crystal & space group & method & result \\
\hline
PbFCl-type NdSeF & - & r2SCAN & cell volume 115.9 Å³; number of atoms in the cell 6 \\
Rb2PtH4 & I4/mmm & r2SCAN & unit cell volume (14 atoms) 291.7 Å³; volume per atom 20.84 Å³ \\